Simulation summary

| formula | symmetry | functional | electronic heat capacity coefficient γ [mJ/(mol K²)] |
|---|---|---|---|
| Cr-Fe-Co-Ga compound CrFeCoGa | F-43m, no. 216 | PBEsol+DMFT | 67.96 |
| Ti6InGaO2 (titanium indium gallium oxide) | Amm2, no. 38 | PBEsol+DMFT | 19.12 |
| Co-Ni-Al compound Co4NiAl3 | P4mm, no. 99 | PBEsol+DMFT | 158.96 |
| Pd-Co-Ni compound Pd2Co3Ni2 | R3m, no. 160 | PBEsol+DMFT | 220.57 |